Calculated properties

Cs<sub>2</sub>Ti<sub>5</sub>O<sub>11</sub> (C2/m) (window: 120 400) was studied in r2SCAN, where its absolute Raman efficiency of the dominant line in the 120–400 cm⁻¹ window equals 109.8 10⁻⁹ per cm and steradian, its differential Raman cross-section per unit volume summed over all non-LO lines between 120 and 400 cm⁻¹ equals 680.9 10⁻⁹ per cm and steradian, its Raman area ratio A<sub>peak</sub>/A<sub>total</sub> (strongest peak within 120–400 cm⁻¹ over full spectrum) equals 7 % and its maximum zone-center phonon frequency without the nonanalytic correction equals 950 cm⁻¹.